Calculated properties

* tetragonal CaZnGe2N4 [I-4, #82]: r2SCAN meta-GGA electron band mass 0.22 m₀
* monoclinic Ni-Ag-Zn compound NiAgZn4 (100) surface [C2/m, #12], film thickness 17.2 Å: HSE06 hybrid DFT vacuum work function 3.70 eV